Calculated properties

## TiAl3-type NbGa3, +1.6% uniaxial strain along [001]
PBEsol results
lowest optical phonon at the zone centre (negative if imaginary): 80.49 cm⁻¹
resistivity from phonons at 300 K (in the basal plane): 25.56 μΩ cm
resistivity from phonons at 300 K (along c): 24.38 μΩ cm
electron-phonon coupling constant λ: 0.131
electrons' mean free path at 300 K: 24.12 nm